First-principles data

Ti2AuC [P-3m1]
functional: DFT-r2SCAN
cell volume (8 atoms): 113.0 Å³

Al5Fe4Ni [No. 123]
functional: MACE-MPA-0 (machine-learned potential)
cell volume (Z = 1): 117.2 Å³

In4Se3S2 [C2/m]
functional: DFT-r2SCAN
cell volume: 446.6 Å³
number of formula units Z: 2
volume per atom: 24.81 Å³

GaAlNP [P3m1]
functional: DFT-PBEsol
cell volume (Z = 1): 61.72 Å³

LiSe2Zr [No. 164]
functional: r2SCAN+SOC
cell volume (Z = 1): 80.91 Å³

CoFe3Mn2O8 [No. 166]
functional: r2SCAN+U
cell volume (hexagonal axes): 461.6 Å³
number of formula units Z: 3

ordered CuInS0.5Se1.5 [No. 1]
functional: PET-OMat-S+D3(BJ) (machine-learned potential)
cell volume: 374.6 Å³
number of atoms in the cell: 16
volume per atom: 23.41 Å³

BiGe2S5Sb [No. 156]
functional: optB88-vdW
cell volume: 210.7 Å³
number of atoms in the cell: 9

B6Cr3Ni20 [No. 225]
functional: DFT-PBE
cell volume (116 atoms): 1145 Å³
volume per atom: 9.870 Å³

NbSeS [P321]
functional: rev-vdW-DF2
cell volume (Z = 14): 894.6 Å³

HfMoRu [No. 11]
functional: DFT-r2SCAN
cell volume (Z = 16): 789.6 Å³

Nb5W [Cmmm]
functional: DFT-HSE06
cell volume: 209.2 Å³
number of atoms in the cell: 12

BH6KRb2 [No. 156]
functional: r2SCAN+rVV10
cell volume (Z = 1): 179.8 Å³
volume per atom: 17.98 Å³

ordered Y2In0.5Ga0.5N [No. 187]
functional: r2SCAN+SOC
cell volume: 164.0 Å³
number of atoms in the cell: 8

Au3In2Pd2 [No. 12]
functional: DFT-PBEsol
cell volume (Z = 2): 240.4 Å³

LiO2Sc [No. 92]
functional: MACE-MPA-0+D3(BJ) (machine-learned potential)
cell volume: 204.5 Å³
number of atoms in the cell: 16

AlCu5Zn2 [No. 139]
functional: DFT-r2SCAN
cell volume: 196.1 Å³
number of formula units Z: 2

Ca2Fe2O5 [No. 5]
functional: r2SCAN+U
cell volume: 242.5 Å³
number of atoms in the cell: 18

F3Li [No. 166]
functional: DFT-PBEsol
remark: doubtful: two programs disagree under PBEsol
cell volume (hexagonal axes): 127.0 Å³
number of formula units Z: 3
volume per atom: 10.58 Å³

Ga2STe2 [Imm2]
functional: DFT-r2SCAN
cell volume: 292.5 Å³
number of atoms in the cell: 10

ordered GaTe0.25Se0.5S0.25 [No. 6]
functional: r2SCAN+D3(BJ)
cell volume: 204.4 Å³
number of atoms in the cell: 8

HfO8Ta3 [No. 47]
functional: DFT-r2SCAN
cell volume (Z = 1): 143.7 Å³

Cr3Fe3O8 [No. 51]
functional: r2SCAN+U
cell volume: 298.5 Å³
number of formula units Z: 2

BiLiSr [No. 62]
functional: DFT-r2SCAN
cell volume: 348.5 Å³
number of atoms in the cell: 12